Calculated properties

Q: What does r2SCAN meta-GGA give for Y₂Pd₄In₃ in Cmce, No. 64?
A: The unscreened Drude plasma energy is 3.88 eV, the lowest unscreened intraband plasma energy over electric-field directions is 3.70 eV, the lowest bulk plasmon energy is 11.72 eV, the plasmonic figure of merit −ε′/ε″ at 633 nm is 0.49, the opaque-surface solar absorptance α_sol is 37 % and the daylight transmittance of a 10 nm film is 36 %.